Computed values

formula; space group; case; method; remark; result
Sc2Mn4Al3C3; C2/c; -; r2SCAN; -; "free-carrier plasma frequency 1.65 eV; r.m.s. Fermi speed 1.97 ×10⁵ m/s; figure of merit ρ_0λ 38.5 ×10⁻¹⁶ Ω m²; ħω_p,min 0.84 eV; largest principal plasma frequency 2.12 eV; ρλ product along the best axis 25.8 ×10⁻¹⁶ Ω m²"
amorphous As5S70Te20Se5; -; -; r²SCAN with HSE06's shift; a learned potential made the glass; RI at 1550 nm 2.730
MnCo2Ga4; P4/mmm; (312) surface; r2SCAN; -; work function φ 4.30 eV
I4/mmm Ba2SnO4(001) on Fddd SrN6(011); -; -; r²SCAN+rVV10; -; "interfacial work of separation 0.302 J/m^2; smallest cross-interface atomic separation 2.77 Å; interface dipole potential step ΔV -0.769 eV"